DFT results

compound; symmetry; case; theory; result
HgZn4Te5; R3m; +3% uniaxial strain along [1-100], other dimensions held; vdW-DF-C09; "E_strain 6.605 meV/atom; uniaxial stress σ (positive in tension) 2.386 GPa"
chalcostibite copper antimony disulfide; -; -0.5% axial strain in the [001] direction; r²SCAN; "E_strain 0.087 meV/atom; uniaxial stress σ (positive in tension) -0.267 GPa"
wurtzite gallium arsenide; P6_3mc, no. 186; sheared by +1.8% between the [0001] and [1-100] axes; GFN1-xTB (tight binding); "E_strain 0.565 meV/atom; τ 0.428 GPa"
Si2H7NS; Cc, no. 9; (001) biaxial strain, ε = +0.75%; rVV10; "E_strain 0.112 meV/atom; mean in-plane stress σ∥ (positive = tensile) 0.250 GPa"
Y3InS6; Cmc21; -2.25% uniaxial strain along [100]; GGA-PBEsol; "E_strain 4.371 meV/atom; uniaxial stress σ (positive in tension) -2.699 GPa"
Mg2SnSe4; Fd-3m; +0.8% biaxial strain in the (001) plane; r²SCAN; "E_strain 0.639 meV/atom; mean in-plane stress σ∥ (positive = tensile) 0.527 GPa"
Sn2PbSi; P-6m2, no. 187; -3% axial strain in the [0001] direction; r2SCAN+SOC; "E_strain 7.512 meV/atom; uniaxial stress σ (positive in tension) -2.639 GPa"
In2Ga3As2Sb3; R3m, no. 160; (10-10) biaxial strain, ε = -1%; GGA-PBEsol; "E_strain 1.653 meV/atom; mean in-plane stress σ∥ (positive = tensile) -0.995 GPa"
4H-SiC; P63mc; -1% biaxial strain in the (11-20) plane; MEAM (force field); "E_strain 3.239 meV/atom; mean in-plane stress σ∥ (positive = tensile) -5.054 GPa"
Ga5P3As2; C2; -3% biaxial strain in the (010) plane; GFN1-xTB (tight binding); "E_strain 13.74 meV/atom; mean in-plane stress σ∥ (positive = tensile) -3.313 GPa"
wurtzite ZnTe; P63mc; +2% uniaxial strain along [11-20], other dimensions held; PET-OMAD-S+D3(BJ) (machine-learned potential); "E_strain 2.800 meV/atom; uniaxial stress σ (positive in tension) 1.657 GPa"
HfTi2S6; P-31m; -1% biaxial strain in the (0001) plane; rVV10; "E_strain 2.179 meV/atom; mean in-plane stress σ∥ (positive = tensile) -1.717 GPa"